Ba2CdUO6 in Fm-3m, #225 was studied in r2SCAN, where its mean electronic permittivity equals 4.34.
Ca3As2P in P-62m, #189 was studied in r2SCAN+rVV10 and r2SCAN, where its mean electronic permittivity equals 8.49.